Simulation summary

Crystal  Symmetry  Functional  Result
Bi2Ge2O7  C2/m  r2SCAN meta-GGA  volume of the conventional unit cell 324.5 Å³; number of formula units Z 2
NaSnVO5  C2/c  r2SCAN meta-GGA  volume of the conventional unit cell 422.1 Å³; number of formula units Z 4
BaPdZn2  R-3m  HSE06 hybrid DFT  volume of the conventional unit cell (hexagonal axes, 12 atoms) 297.9 Å³
LaGaTeSe  Pmc2_1  DFT-LDA  volume of the conventional unit cell 201.6 Å³; number of atoms in the cell 8